First-principles data

| Crystal | Space group | Method | Result |
|---|---|---|---|
| Hf4CN | #74 | r2SCAN | volume of the unit cell (Z = 4) 380.6 Å³ |
| MoSiC2 | #160 | optB88-vdW | cell volume V (hexagonal axes) 141.7 Å³; number of atoms in the cell 12 |
| Y7In2Se3 | #12 | PET-OMAD-S (machine-learned potential) | volume of the conventional unit cell 631.0 Å³; number of formula units Z 2 |
| Hf3TaB4 | #6 | r2SCAN | conventional cell volume (8 atoms) 99.52 Å³; volume per atom 12.44 Å³ |
| Ta2VCo2Ru | C2/m | HSEsol | unit cell volume (12 atoms) 159.1 Å³ |
| BaCa2RuFe2O9 | #156 | r2SCAN | cell volume V 175.6 Å³; number of atoms in the cell 15 |
| AgAl | P4mm | r2SCAN | unit cell volume (Z = 4) 131.7 Å³ |
| TlCu3Se2 | #12 | PET-MAD-S 1.6 (machine-learned potential) | volume of the unit cell (Z = 4) 471.7 Å³ |
| TiNiSi | #216 | PBE | volume of the unit cell 173.3 Å³; number of atoms in the cell 12; volume per atom 14.44 Å³ |
| ScCu4Al | #216 | SevenNet-0 (machine-learned potential) | cell volume (Z = 4) 333.2 Å³; volume per atom 13.88 Å³ |
| zinc-blende indium monoantimonide | - | PBEsol | conventional cell volume 274.1 Å³; number of atoms in the cell 8; volume per atom 34.27 Å³ |
| In2GaSb3 | P3m1 | PET-OMAD-S (machine-learned potential) | volume of the unit cell (6 atoms) 195.4 Å³ |
| K4OI2 | #139 | r2SCAN+rVV10 | unit-cell volume 471.0 Å³; number of formula units Z 2; volume per atom 33.64 Å³ |
| Na2Mg2Si2O7 | #162 | PET-OMAD-S (machine-learned potential) | cell volume V 139.8 Å³; number of atoms in the cell 13 |
| SrMg3La2 | #123 | r2SCAN | unit cell volume (6 atoms) 199.4 Å³ |
| CaZnGe | #194 | PBEsol | unit cell volume (6 atoms) 125.8 Å³ |
| Y4PAsBi2 | #10 | HSE06 | unit-cell volume (8 atoms) 217.5 Å³ |
| CaPd3O7 | #148 | r2SCAN+rVV10 | unit cell volume (hexagonal axes, 66 atoms) 849.4 Å³ |
| TaVGe | #69 | PET-MAD-S 1.6 (machine-learned potential) | volume of the unit cell (24 atoms) 367.9 Å³ |
| NiPdSi | #129 | r2SCAN | cell volume V 75.42 Å³; number of formula units Z 2 |
| Zr9Be8PbSi8Bi | #156 | r2SCAN | cell volume (Z = 1) 432.8 Å³ |
| RuCo3Ni2 | #156 | PET-OMat-S (machine-learned potential) | volume of the unit cell 68.80 Å³; number of formula units Z 1; volume per atom 11.47 Å³ |
| Sr2ZrTiO6 | #12 | r2SCAN | volume of the conventional unit cell (20 atoms) 258.2 Å³; volume per atom 12.91 Å³ |
| MnFeB | P63mc | PBEsol | unit cell volume 52.68 Å³; number of atoms in the cell 6 |
| CdHg3BeTe5 | #160 | vdW-DF2 | unit cell volume (hexagonal axes, Z = 3) 1117 Å³ |
| In6TeSe2S3 | #8 | PBE+D3(BJ) | volume of the unit cell 691.3 Å³; number of atoms in the cell 24; volume per atom 28.81 Å³ |
| Ag3AlB8 | #191 | SG4 | cell volume V 116.6 Å³; number of atoms in the cell 12 |
| CaY2Te4 | P2/m | r2SCAN | unit-cell volume (Z = 1) 244.2 Å³ |
| NaLaCuWO6 | P21/m | HSE06 | conventional cell volume 243.2 Å³; number of atoms in the cell 20; volume per atom 12.16 Å³ |
| Pd6Pt2ZnCd3 | #107 | r2SCAN+SOC | unit cell volume 377.8 Å³; number of formula units Z 2 |
| Ni4AgCuIn2 | #6 | PBEsol | conventional cell volume (8 atoms) 107.8 Å³ |
| Sc3Ga2Al3As8 | #35 | r2SCAN | unit-cell volume 797.7 Å³; number of atoms in the cell 32; volume per atom 24.93 Å³ |